Calculated properties

Formula, Symmetry, Case, Functional, Remark, Binding energy (positive if they attract) (Fermi level at the host's own trapped hole's level) [eV]
monoclinic zirconia, "P2_1/c, no. 14", Sc–Sc defect pair (Sc_Zr–Sc_Zr), HSE, the host may rearrange around Sc_Zr(+1), 0.89